Computed values

Formula  Space group  Theory  Result
tetragonal NaPbBrF2  P4mm  r2SCAN  nearest neighbours (Na–F) 2.25 Å; nearest neighbours (Pb–F) 2.44 Å; nearest neighbours (Na–Br) 2.86 Å
tetragonal NaAgRhF6  P42nm  r2SCAN  nearest neighbours (Rh–F) 1.93 Å; nearest neighbours (Na–F) 2.24 Å; nearest neighbours (Ag–F) 2.25 Å